First-principles data

According to r²SCAN+U+rVV10, TlSn2VBr8 (space group P-1, no. 2) has a site moments (V) of 1.85 μB.